DFT results

[r2SCAN+rVV10] NaCd2Cl5 (Cmcm, #63): conduction-band density-of-states effective mass = 0.46 m_e, effective density of states in the conduction band at room temperature = 7.7e+18 cm⁻³, E_CB2 − E_CB1 = 0.60 eV, effective hole mass = 1.4 m_e, hole DOS effective mass = 4.7 m_e, hole effective density of states (Nv) at room temperature = 2.6e+20 cm⁻³
[HSE06] Cu2HgGe0.4Sn0.6S4 (I-42m, #121), random solid solution: calculated energy band gap = 0.8 eV